Calculated properties

monoclinic Mg31SnTe24S8 (Cm)
functional: HSEsol
unit cell volume (128 atoms): 3886 Å³
volume per atom: 30.36 Å³